When rock-salt YAs (Fm-3m) is calculated with DFT (r2SCAN), the cell volume is 197.6 Å³ and the number of atoms in the cell is 8.
We ran r2SCAN+rVV10 on Na2CrN2 (I212121) and found that its conventional cell volume is 253.0 Å³, its number of formula units Z is 4 and its volume per atom is 12.65 Å³.
We ran hybrid DFT (HSE06) on MgNaSb (Pnma, no. 62) and found that its unit cell volume (Z = 4) is 315.6 Å³ and its volume per atom is 26.30 Å³.
We ran PET-OMat-S (machine-learned potential) on CdMgSeS (Pmm2, no. 25) and found that its conventional cell volume is 167.6 Å³, its number of formula units Z is 2 and its volume per atom is 20.96 Å³.
When Cd5S3Se2 (Imm2) is calculated with hybrid DFT (HSE06), the unit-cell volume is 536.5 Å³, the number of formula units Z is 2 and the volume per atom is 26.83 Å³.
We ran DFT (r2SCAN) on ScTiAg4 (P4/mmm) and found that its cell volume (6 atoms) is 106.4 Å³.
We ran DFT (LDA) on SnTi2 (P6_3/mmc, no. 194) and found that its volume of the conventional unit cell is 103.0 Å³ and its number of formula units Z is 2.
We ran r2SCAN+rVV10 on cubic ZrO2 (Fm-3m) and found that its conventional cell volume (Z = 4) is 131.0 Å³ and its volume per atom is 10.92 Å³.
When Heusler InTiNi2 is calculated with vdW-DF3-opt2, the cell volume V (Z = 4) is 224.3 Å³ and the volume per atom is 14.02 Å³.
When iridium(IV) oxide (IrO2) (Pa-3, no. 205) is calculated with DFT (LDA), the unit-cell volume is 112.4 Å³ and the number of formula units Z is 4.
We ran DFT (PBE) on Pd3CuSn2 (Immm) and found that its cell volume is 215.4 Å³ and its number of atoms in the cell is 12.
When Li18SbAs5 (P-62m, no. 189) is calculated with DFT (PBEsol), the unit cell volume is 397.4 Å³ and the number of atoms in the cell is 24.